Computed values

Within hybrid DFT (HSE06), La2TiVO6 (R-3, no. 148) is found to have a conventional cell volume (hexagonal axes, 30 atoms) of 366.9 Å³.